DFT results

PBEsol+DMFT run on V₂Ta₃W₂C₇ [R3m, no. 160] finished: electronic specific-heat coefficient γ = 19.96 mJ/(mol K²)
DFT (r2SCAN) run on Li₃Sc(BO₃)₂ [P2₁/c, no. 14] finished: vibrational contribution to the entropy at 50 K = 5 J/(mol K), vibrational contribution to the entropy at 100 K = 29 J/(mol K), vibrational contribution to the entropy at 200 K = 98 J/(mol K), vibrational contribution to the entropy at 298 K = 164 J/(mol K), vibrational contribution to the entropy at 600 K = 323 J/(mol K), vibrational contribution to the entropy at 1000 K = 462 J/(mol K)
DFT (r2SCAN) run on Pb2As3O6Br [P21/m] finished: CV,m at 50 K = 90 J/(mol K), CV,m at 100 K = 148 J/(mol K), CV,m at 200 K = 212 J/(mol K), CV,m at 298 K = 246 J/(mol K), CV,m at 600 K = 282 J/(mol K), CV,m at 1000 K = 293 J/(mol K)
DFT (r2SCAN) run on PtAsTe [P2₁3, no. 198] finished: formation energy relative to the convex hull = 136 meV per atom, E_coh = 3.98 eV atom⁻¹, density of states at the Fermi energy = 0.50 per eV per atom, unenhanced Sommerfeld coefficient γ = 3.54 mJ/(mol K²), calculated density = 10.25 g/cm3, formation energy per atom including spin-orbit coupling = -0.349 eV atom⁻¹
PBEsol+DMFT run on RhAu₂Zn₃ [P4/mmm, no. 123] finished: electronic specific-heat coefficient γ = 3.606 mJ/(mol K²)
DFT (r2SCAN) run on Mg₇Pd₂Zn₂ [C2/m, no. 12] finished: formation energy relative to the convex hull = 11 meV per atom, E_coh = 2.45 eV atom⁻¹, density of states at the Fermi energy = 0.28 per eV per atom, unenhanced Sommerfeld coefficient γ = 7.2 mJ/(mol K²), calculated density = 4.27 g/cm3
DFT (r2SCAN) run on Ni5Ga3Ge2 [Cmcm] finished: formation energy relative to the convex hull = 3 meV per atom, E_coh = 4.30 eV atom⁻¹, density of states at the Fermi energy = 0.36 per eV per atom, unenhanced Sommerfeld coefficient γ = 8.5 mJ/(mol K²), calculated density = 8.42 g/cm3
DFT (r2SCAN) run on CuPd₃Se₆ [R3, no. 146] finished: formation energy relative to the convex hull = 69 meV per atom, E_coh = 3.38 eV atom⁻¹, density of states at the Fermi energy = 0.48 per eV per atom, unenhanced Sommerfeld coefficient γ = 11.4 mJ/(mol K²), calculated density = 7.10 g/cm3
PBEsol+DMFT run on SnPtNi₆ [P4/mmm, no. 123] finished: electronic specific-heat coefficient γ = 47.376 mJ/(mol K²)
PBEsol+DMFT at 600 K with a fixed double counting run on TiTaTe₄ [P3̄m1, no. 164] finished: relative DMFT spectral weight of the magnetic ions at the poorer gap edge (taken as 0 for no gap or a gap set by a wide band) = 0.00 %, electronic heat capacity coefficient by DMFT = 10.2 mJ/(mol K²)
DFT (r2SCAN) run on cobalt-iron-boron metallic glass (45 at.% Co, 21 at.% Fe and 34 at.% B) (remark: a learned potential made the glass) finished: S_vib(300 K) = 2.60 k_B per atom, zero-point energy = 58.4 meV per atom
r²SCAN+U run on Ba₄Mn₃ZrO₁₂ [R3̄m, no. 166] finished: CV,m at 50 K = 74 J/(mol K), CV,m at 100 K = 174 J/(mol K), CV,m at 200 K = 320 J/(mol K), CV,m at 298 K = 394 J/(mol K), CV,m at 600 K = 468 J/(mol K), CV,m at 1000 K = 486 J/(mol K)
DFT (r2SCAN) run on TiFe₁₄Al [Cmmm, no. 65] finished: formation energy relative to the convex hull = 16 meV per atom, E_coh = 4.68 eV atom⁻¹, density of states at the Fermi energy = 0.53 per eV per atom, unenhanced Sommerfeld coefficient γ = 20.0 mJ/(mol K²), calculated density = 7.40 g/cm3
a learned potential, harmonic, at constant volume, without any electrons' part, on a structure that the potential relaxed and DFT didn't run on Ca3Al2GeAs [Imm2] finished: harmonic phonon heat capacity at 298 K calculated with a machine-learned potential = 163.1 J/(mol K)
DFT (r2SCAN) run on Mg5Au6Al [Immm] finished: formation energy relative to the convex hull = 6 meV per atom, E_coh = 3.30 eV atom⁻¹, density of states at the Fermi energy = 0.26 per eV per atom, unenhanced Sommerfeld coefficient γ = 7.4 mJ/(mol K²), calculated density = 10.68 g/cm3, formation energy per atom including spin-orbit coupling = -0.591 eV atom⁻¹
DFT (r2SCAN) run on ScZr₆Co₂ [Immm, no. 71] finished: formation energy relative to the convex hull = 127 meV per atom, E_coh = 5.32 eV atom⁻¹, density of states at the Fermi energy = 1.20 per eV per atom, unenhanced Sommerfeld coefficient γ = 25.47 mJ/(mol K²), calculated density = 6.44 g/cm3
DFT (r2SCAN) run on Ru₂GaSb [Fm3̄m, no. 225] finished: formation energy relative to the convex hull = 97 meV per atom, E_coh = 4.67 eV atom⁻¹, density of states at the Fermi energy = 0.14 per eV per atom, unenhanced Sommerfeld coefficient γ = 1.32 mJ/(mol K²), calculated density = 10.84 g/cm3, formation energy per atom including spin-orbit coupling = -0.169 eV atom⁻¹
r²SCAN+U run on AgPuO4 [C2/m] finished: formation energy relative to the convex hull = 138 meV per atom, density of states at the Fermi energy = 0.16 per eV per atom, unenhanced Sommerfeld coefficient γ = 2.22 mJ/(mol K²), calculated density = 8.25 g/cm3, N(EF) with SOC = 0.19 per eV per atom
DFT (r2SCAN) run on FeCu₆Zn₅ [Cmmm, no. 65] finished: formation energy relative to the convex hull = 57 meV per atom, E_coh = 2.99 eV atom⁻¹, density of states at the Fermi energy = 0.32 per eV per atom, unenhanced Sommerfeld coefficient γ = 9.1 mJ/(mol K²), calculated density = 8.54 g/cm3
DFT (r2SCAN) run on CaGeF [R3̄m, no. 166] finished: vibrational contribution to the entropy at 50 K = 6.3 J/(mol K), vibrational contribution to the entropy at 100 K = 24.9 J/(mol K), vibrational contribution to the entropy at 200 K = 61.5 J/(mol K), vibrational contribution to the entropy at 298 K = 87.9 J/(mol K), vibrational contribution to the entropy at 600 K = 138.0 J/(mol K), vibrational contribution to the entropy at 1000 K = 175.8 J/(mol K)
PBEsol+DMFT run on SmCo₂Ge₂ [I4/mmm, no. 139], (101) face, 3.7 Å slab finished: electronic specific-heat coefficient γ = 18.215 mJ/(mol K²)
PBEsol+DMFT run on RhGeO₄ [Cmmm, no. 65] finished: electronic specific-heat coefficient γ = 14.238 mJ/(mol K²)
DFT (r2SCAN) run on Ni₃Cu [Pmm2, no. 25] finished: formation energy relative to the convex hull = 65 meV per atom, E_coh = 4.40 eV atom⁻¹, density of states at the Fermi energy = 0.90 per eV per atom, unenhanced Sommerfeld coefficient γ = 8.48 mJ/(mol K²), calculated density = 9.26 g/cm3
DFT (r2SCAN) run on RhIr₂Ga₄ [I4/mmm, no. 139] finished: formation energy relative to the convex hull = 103 meV per atom, E_coh = 4.90 eV atom⁻¹, density of states at the Fermi energy = 0.39 per eV per atom, unenhanced Sommerfeld coefficient γ = 6.37 mJ/(mol K²), calculated density = 11.98 g/cm3, formation energy per atom including spin-orbit coupling = -0.447 eV atom⁻¹
DFT (r2SCAN) run on iron-niobium-silicon-boron metallic glass (76 at.% Fe, 2 at.% Nb, 13 at.% Si and 9 at.% B) (remark: a learned potential made the glass) finished: S_vib(300 K) = 3.18 k_B per atom, zero-point energy = 44.3 meV per atom
DFT (r2SCAN) run on Y2Fe3Rh [P63/mmc] finished: formation energy relative to the convex hull = 119 meV per atom, E_coh = 4.83 eV atom⁻¹, density of states at the Fermi energy = 0.62 per eV per atom, unenhanced Sommerfeld coefficient γ = 8.76 mJ/(mol K²), calculated density = 7.22 g/cm3
DFT (r2SCAN) run on NbCoB₂ [Pnma, no. 62] finished: formation energy relative to the convex hull = 18 meV per atom, E_coh = 6.49 eV atom⁻¹, density of states at the Fermi energy = 0.37 per eV per atom, unenhanced Sommerfeld coefficient γ = 3.48 mJ/(mol K²), calculated density = 7.51 g/cm3
DFT (r2SCAN) run on BaAg₂Zn₃ [C2/m, no. 12] finished: formation energy relative to the convex hull = 83 meV per atom, E_coh = 2.19 eV atom⁻¹, density of states at the Fermi energy = 0.39 per eV per atom, unenhanced Sommerfeld coefficient γ = 5.52 mJ/(mol K²), calculated density = 6.84 g/cm3
DFT (r2SCAN) run on ZrIr [Pnma] finished: formation energy relative to the convex hull = 19 meV per atom, E_coh = 7.36 eV atom⁻¹, density of states at the Fermi energy = 0.51 per eV per atom, unenhanced Sommerfeld coefficient γ = 2.38 mJ/(mol K²), calculated density = 12.82 g/cm3, formation energy per atom including spin-orbit coupling = -0.941 eV atom⁻¹
DFT (r2SCAN) run on Ca₂InRuO₆ [P2₁/c, no. 14] finished: CV,m at 50 K = 26 J/(mol K), CV,m at 100 K = 81 J/(mol K), CV,m at 200 K = 160 J/(mol K), CV,m at 298 K = 198 J/(mol K), CV,m at 600 K = 234 J/(mol K), CV,m at 1000 K = 244 J/(mol K)
PBEsol+DMFT run on CoNi₃Cu₂ [P3m1, no. 156] finished: electronic specific-heat coefficient γ = 54.018 mJ/(mol K²)
a learned potential, harmonic, on a structure that the potential relaxed and DFT didn't run on Pt₈Si₃B [Cm, no. 8], element: B finished: upper-to-lower edge frequency ratio of the lowest phonon band gap (machine-learning potential, 1 if no gap) = 1.68, ZPE (MLIP) = 38.8 meV per atom, vibrational entropy at 298 K from a machine-learning potential = 374 J/(mol K), centroid of the B partial VDOS from a machine-learned force field (MLFF) = 456 cm⁻¹, MLIP-predicted per-axis RMS thermal displacement of B atoms at 298 K = 0.085 angstrom